DFT results

Calculations on zinc-blende ZnSe [F-43m] with r2SCAN+rVV10 yield a magnetic moment of 0.00 μB per formula unit.

Calculations on B1 manganese(II) oxide with r2SCAN+U yield a total magnetic moment per formula unit of 0.00 μB.

With DFT-PBEsol, we obtain for MnPd4Pt intermetallic [C2/m] a net magnetic moment of 0.00 μB per formula unit.

With r2SCAN+rVV10, we obtain for the hafnium titanium chloride HfTiCl4 [Pmmn] a magnetic moment of 0.00 μB per formula unit.

With rev-vdW-DF2+U, we obtain for MnPtSe4 [C2/m] (remark: not the ground state) a net magnetic moment of 3.20 μB/formula unit.

Calculations on Y2TeSe2 [Immm] with HSE06+D3 yield a total magnetic moment per formula unit of 0.00 μB.

With DFT-r2SCAN, we obtain for tin(II) phosphite [R3] a magnetic moment of 0.00 μB per formula unit.

Calculations on CaGdON [P4/mmm] with DFT-r2SCAN yield a net magnetic moment of 7.0 μB per formula unit.